DFT results

DFT (PBEsol) predicts that A15 V3Rh has a cell volume V (Z = 2) of 105.0 Å³.
DFT (PBE) predicts that PtO2 in Fm-3m has a cell volume V of 128.9 Å³ and a number of atoms in the cell of 12.
r2SCAN meta-GGA predicts that Cd2Mg3S3Se2 in R3m has a cell volume V (hexagonal axes) of 753.0 Å³ and a number of atoms in the cell of 30.
r²SCAN+rVV10 gives InFeGaF6 in C2 a unit cell volume of 285.3 Å³ and a number of formula units Z of 2.
EAM (force field) gives TaCu3 in P-6m2 a cell volume V (Z = 1) of 53.92 Å³.
HSE06 hybrid DFT predicts that La2(CN2)3 in R-3c has a unit-cell volume (hexagonal axes, Z = 6) of 1276 Å³ and a volume per atom of 19.34 Å³.
r2SCAN meta-GGA gives Cu3TaS4 in Pmn2_1 a cell volume V (16 atoms) of 300.2 Å³ and a volume per atom of 18.76 Å³.
r²SCAN+rVV10 gives PtAu2 in Cmcm a unit cell volume of 398.9 Å³ and a number of formula units Z of 8.
r²SCAN+rVV10 predicts that C8H8N4O2S in Cc has a unit-cell volume (Z = 4) of 921.8 Å³.
GFN1-xTB (tight binding) predicts that Si2GeC in P3m1 has a unit cell volume (4 atoms) of 66.46 Å³.
MACE-MPA-0 (machine-learned potential) gives Sn3Ge3SeS2Te3 in Cm a unit cell volume of 668.0 Å³ and a number of atoms in the cell of 24.
r2SCAN meta-GGA predicts that ScZr3Co2 in Cmme has a cell volume V of 446.9 Å³, a number of formula units Z of 4 and a volume per atom of 18.62 Å³.
r2SCAN meta-GGA gives Sr2Bi3RuO12 in P-1 a volume of the conventional unit cell (36 atoms) of 508.3 Å³.
PET-OMat-S (machine-learned potential) gives HfSiS in P4/nmm a unit cell volume of 100.3 Å³ and a number of atoms in the cell of 6.
MACE-MPA-0 (machine-learned potential) predicts that Pb2Zn2S3Te in Pm has a conventional cell volume of 218.8 Å³, a number of formula units Z of 1 and a volume per atom of 27.34 Å³.
r2SCAN meta-GGA gives sulvanite (Cu3VS4) a volume of the conventional unit cell (8 atoms) of 155.5 Å³.